Crystal	Symmetry	Theory	Result
tin germanide Sn3Ge	P-4m2	GFN1-xTB (tight binding)	volume of the unit cell 124.2 Å³; number of formula units Z 1
SrNpTiO6	P-31c	r²SCAN+U	volume of the unit cell (Z = 2) 266.4 Å³; volume per atom 14.80 Å³
B3P2N	P3m1	PET-OMat-S (machine-learned potential)	volume of the unit cell 117.3 Å³; number of atoms in the cell 12; volume per atom 9.773 Å³
zirconium tin oxide ZrSn2O6	P-31m	HSE06	volume of the unit cell (Z = 1) 109.3 Å³
α-gadolinium molybdate	-	r²SCAN	volume of the unit cell 935.0 Å³; number of atoms in the cell 68
RhSbCo2O6	R3	PBE+U	volume of the unit cell (hexagonal axes, Z = 3) 331.8 Å³
Nb-Mo compound Nb3Mo13	Amm2	PBEsol	volume of the unit cell 502.0 Å³; number of atoms in the cell 32
calcium magnesium hydride Ca4Mg3H14	P-62m	r²SCAN+rVV10	volume of the unit cell (Z = 1) 227.0 Å³; volume per atom 10.81 Å³